Calculated properties

In$_{4}$Ge$_{3}$Se$_{5}$I$_{2}$ [P3m1, No. 156], element: Ge by DFT (r2SCAN) => mean Ge 3d5/2 core-level shift due to screening 0.29 eV
Pt$_{2}$NiGe [Fmmm, No. 69], element: Ge by DFT (r2SCAN) => mean Ge 3d5/2 core-level shift due to screening -0.27 eV